First-principles data

Task: estimate the r2SCAN meta-GGA result for LiUNbO$_{6}$ (No. 14).
Answer: Pugh's ductility index (B/G) 1.92, longitudinal acoustic velocity 5.50 km s⁻¹, shear sound velocity 3.05 km s⁻¹, average speed of sound 3.40 km s⁻¹, Debye temperature (Θ$_{D}$) 424 K and lower limit of lattice thermal conductivity 1.1 W m⁻¹ K⁻¹